First-principles data

Formula & Symmetry & Functional & Result \\
\hline
stannite-type CdCu$_2$SiTe$_4$ & - & DFT (r2SCAN) & unit-cell volume 447.5 Å³; number of atoms in the cell 16 \\
Sr2BaPBi & P4/mmm & M06-SX & conventional cell volume (5 atoms) 204.2 Å³; volume per atom 40.85 Å³ \\
Ca$_2$ZnAlO$_7$P & P2$_1$, #4 & DFT (r2SCAN) & cell volume V 309.8 Å³; number of formula units Z 2 \\
Co3Pd & Pmmn & DFT (r2SCAN) & conventional cell volume (Z = 2) 95.12 Å³ \\